crystal & space group & system & theory & remark & Seebeck coefficient at 900 K (doping 1e+18 per cm³) [μV/K] & Seebeck coefficient at 900 K (doping 1e+19 per cm³) [μV/K] & Seebeck coefficient at 900 K (doping 1e+20 per cm³) [μV/K] & Seebeck coefficient at 900 K (doping 1e+21 per cm³) [μV/K] \\
\hline
ZnPt3O6 & Cmmm, #65 & mobile electrons & r2SCAN+SOC & The undoped crystal's own electrons and holes change the coefficient by 10 μV/K or more up to 10²⁰ per cm³ at 600 K and up to 10²⁰ at 900 K, and the second set's often at heavier doping and lower temperature too. Those values, of which some even have their sign reversed, hang on the gap, and on giving electrons and holes the same relaxation time. r2SCAN usually makes a gap too narrow. HSE06 gives these bands a gap of 1.12 eV & 221 & 202 & -52 & -229 \\